DFT results

According to AM05, TaRuCoGa (F$\bar{4}$3m, no. 216) (remark: other calculations of this phase find no net moment) has a total spin moment of 0.62 μB/formula unit.

At the r2SCAN meta-GGA level, Sr3Sn2O7 (Cmcm) shows a total spin moment of 0.00 μB/formula unit.

According to DFT (PBE), L12 Pt$_{3}$Zn has a total spin moment of 0.00 μB/formula unit.

At the r2SCAN+rVV10 level, CsBeSi$_{3}$P$_{5}$ (C2/c, no. 15) shows a total spin moment of 0.00 μB/formula unit.

At the r2SCAN+U level, La$_{2}$CuGaO$_{6}$ (R32, no. 155) shows a total spin moment of 0.00 μB/formula unit.

At the r2SCAN+rVV10 level, CsLi3Ba3Pt3 (P4/nmm) (remark: the magnetic order is undecided) shows a total spin moment of 0.28 μB/formula unit.

According to DFT (PBEsol), Fe$_{3}$Co$_{2}$Ni (P4/mmm, no. 123) has a total spin moment of 12.28 μB/formula unit.

According to r2SCAN meta-GGA, SrPt2Si2 (I4/mmm) has a total spin moment of 0.00 μB/formula unit.

At the DFT (PBEsol) level, NaLaFe$_{6}$Pd$_{2}$Sb$_{24}$ (R$\bar{3}$, no. 148) shows a total spin moment of 0.00 μB/formula unit.

At the r2SCAN meta-GGA level, CaTa$_{2}$N$_{2}$ (R$\bar{3}$m, no. 166) shows a total spin moment of 0.00 μB/formula unit.

At the DFT (PBEsol) level, HfCu$_{6}$Ga$_{2}$Al$_{2}$Ge$_{2}$ (Immm, no. 71) shows a total spin moment of 0.00 μB/formula unit.

At the r2SCAN meta-GGA level, TlPb$_{3}$S$_{4}$ (Cmmm, no. 65) shows a total spin moment of 0.00 μB/formula unit.

At the PBE+U level, sursassite (Mn$_{2}$Al$_{3}$Si$_{3}$O$_{11}$(OH)$_{3}$) (remark: in its own antiferromagnetic order) shows a total spin moment of 0.00 μB/formula unit.

According to r2SCAN meta-GGA, Cu$_{3}$NbO$_{4}$ (I$\bar{4}$2m, no. 121) has a total spin moment of 0.00 μB/formula unit.

According to r2SCAN+rVV10, BaPb$_{2}$As$_{2}$ (R$\bar{3}$m, no. 166) has a total spin moment of 0.00 μB/formula unit.

At the r2SCAN meta-GGA level, La2CuAlO6 (P21/c) shows a total spin moment of 0.00 μB/formula unit.

At the DFT (PBEsol) level, PtCoNi2B2 (Fmm2) (remark: another spin order may be lower) shows a total spin moment of 0.89 μB/formula unit.

According to r2SCAN meta-GGA, NbMnSn$_{4}$ (P6$_{2}$22, no. 180) has a total spin moment of 3.40 μB/formula unit.

At the PBE+U level, NaFeSnO$_{4}$ (Pmc2$_{1}$, no. 26) shows a total spin moment of 0.00 μB/formula unit.

At the DFT (PBEsol) level, Zr$_{2}$V$_{12}$P$_{7}$ (P$\bar{6}$, no. 174) shows a total spin moment of 0.00 μB/formula unit.

According to DFT-LDA, cubic perovskite BaRuO$_{3}$ (remark: doubtful) has a total spin moment of 0.87 μB/formula unit.

According to DFT (PBEsol), KNb$_{2}$O$_{5}$ (I4$_{1}$/amd, no. 141) has a total spin moment of 0.00 μB/formula unit.

At the WC level, Ba2Mn2O5 (P4/mmm) (remark: not the ground state) shows a total spin moment of 7.69 μB/formula unit.

According to PBEsol+SOC, MnPt$_{2}$Li (Fm$\bar{3}$m, no. 225) (remark: not the ground state) has a total spin moment of 4.12 μB/formula unit.

At the r2SCAN meta-GGA level, IrS$_{2}$ (Pnma, no. 62) shows a total spin moment of 0.00 μB/formula unit.

At the DFT (PBEsol) level, CdMn$_{2}$SnO$_{6}$ (R3, no. 146) shows a total spin moment of 8.0 μB/formula unit.

According to r2SCAN meta-GGA, Hf6Pd16AlSi6 (Fm-3m) has a total spin moment of 0.00 μB/formula unit.

At the r2SCAN meta-GGA level, BaSrHgGe (F$\bar{4}$3m, no. 216) shows a total spin moment of 0.00 μB/formula unit.

At the r2SCAN meta-GGA level, ScCr2B6 (P6/mmm) shows a total spin moment of 3.68 μB/formula unit.

At the HSEsol level, CsAlI4 (Pnma) shows a total spin moment of 0.00 μB/formula unit.

According to r2SCAN meta-GGA, SmCo2Be2 (I4/mmm) (remark: 4f moments left out) has a total spin moment of 0.00 μB/formula unit.

At the r2SCAN meta-GGA level, InTe (R3m) shows a total spin moment of 0.00 μB/formula unit.